Computed values

Formula & Symmetry & System & Functional & Result \\
\hline
Tl3Ho3PaS8 (thallium holmium protactinium sulfide) & R-3m, no. 166 & - & r2SCAN+rVV10 & CBM effective mass 2.00 m_e \\
Ta5GeB2 & I4/mcm & - & r²SCAN & shear modulus of elasticity 168 GPa; Young's modulus E 412 GPa \\
Al4S11Si2Te3Tl8 & P1, no. 1 & - & r2SCAN+rVV10 & net magnetic moment μ 0.00 μB per atom \\
Ce4UN5 (cerium uranium nitride) & I4/mmm, no. 139 & - & r²SCAN & density of states at the Fermi level with spin-orbit coupling 0.97 per eV per atom \\
Ca2Ru7O18 & P-1 & - & r²SCAN & electron effective mass m_n* (density of states) 4.9 m_e; N_c at 300 K 2.7e+20 per cm³; energy of the next same-spin conduction band above the lowest conduction band 0.00 eV; effective mass (holes) 5.0 m_e; m_dh* 7.1 m_e; VB effective density of states at 300 K 4.7e+20 per cm³ \\
rock-salt ScSe & Fm-3m & - & r²SCAN & position of the reflectivity dip 460 nm; reflectance at the dip 4 % \\
In4PSb3 & R3m, no. 160 & constrained to the Ga4PSb3 lattice & PET-OMAD-S (machine-learned potential) & lowest q = 0 optical phonon frequency ν_opt (minus sign if imaginary) -28.28 cm⁻¹ \\
Ge2S5Sr & Fd-3m, no. 227 & - & r2SCAN+rVV10 & Sr-site V_zz -7.64 ×10²¹ V/m²; η_Q(Sr) 0.00; size of the Sr NMR quadrupolar coupling C_Q 56.4 MHz; maximum strontium nuclear quadrupole resonance (NQR) frequency 9.39 MHz; Ge-site V_zz -5.29 ×10²¹ V/m²; η_Q(Ge) 0.00 \\